DFT results

Compound	Symmetry	System	Functional	Result
tetragonal AgBGeS₄	I4̄	-	PBEsol	hole effective mass m_h* harmonically averaged over directions 1.922 m_0; isotropic shear modulus μ (Hill approximation) 23.24 GPa; E_Hill 61.47 GPa; single-crystal elastic constant C11 85.48 GPa; single-crystal elastic constant C12 32.06 GPa
trigonal Ba₃YHf₂O₉	P3̄m1	-	r2SCAN	net magnetic moment μ 0.1 μB/atom
trigonal HfTiSe₂Te₂	P3̄m1	uniaxially strained by +1% along [112̄0]	HSE06+D3(BJ)	lowest zone-center optical phonon frequency (negative if imaginary) 36.15 cm^-1
triclinic CdZnSi₂SbP₃	P1	P = 8 GPa	LDA	mean atomic volume 19 A^3/atom